Simulation summary

| formula | space group | theory | result |
|---|---|---|---|
| W$_{2}$Mo$_{5}$Co | Pmmm, orthorhombic | r²SCAN | volume of the conventional unit cell (8 atoms) 121.6 Å³; volume per atom 15.21 Å³ |
| SiAsSe | Pnna | r2SCAN+rVV10 | volume of the conventional unit cell 589.4 Å³; number of atoms in the cell 24 |